DFT results

| Formula | Theory | Rigid work of separation [J/m²] | Vertical separation dz at the interface [Å] | Contact work function [eV] |
|---|---|---|---|---|
| single-layer HfSe₂ on a Cu(100) electrode | r2SCAN+rVV10 | 0.946 | 2.326 | 4.659 |
| monolayer MoTe2 on Al(111) | r2SCAN+rVV10 | 0.424 | 3.26 | 4.04 |